Simulation summary

Compound & Space group & Case & Method & Result \\
\hline
Sr3V0.5Ru1.5O7 & I4/mmm & random solid solution & r²SCAN+U & mean nearest neighbour distances (V–O) 1.94 Å; mean nearest neighbour distances (Ru–O) 1.98 Å \\
CuIn0.125B0.875S2 & I-42d & random alloy & r²SCAN & mean nearest neighbour distances (In–S) 2.40 Å; mean nearest neighbour distances (B–S) 1.96 Å \\
Nb5SeSb3 & I4/m & random solid solution & r²SCAN & mean nearest neighbour distances (Nb–Se) 2.71 Å; mean nearest neighbour distances (Nb–Sb) 2.85 Å \\